{"formula": "HfZrO4", "sg": "Pc", "case": "complex formed by Ta at the Hf position and Y at the Zr position, compositionally ordered alloy", "xc": "HSE06", "remark": "some electrons of Ta_Hf–Y_Zr(-3) may be the host's own", "(−/3−) defect level above the top of the valence band [eV]": 5.24, "(−/3−) defect level below the bottom of the conduction band [eV]": 0.35}